Calculated properties

Hf2ZnC in P6_3/mmc, P replacing C, 1/8 substitution by optPBE-vdW → average DOS within approximately ±0.4 eV of the Fermi level 0.606 states/eV per atom